DFT results

Ba2PbO3 in P-1 | a photodiode's simulation (drift-diffusion, with HSE06's gap and AMSET on r²SCAN's bands) | efficiency-bandwidth product 0.00 GHz | QE at 355 nm 0.00 %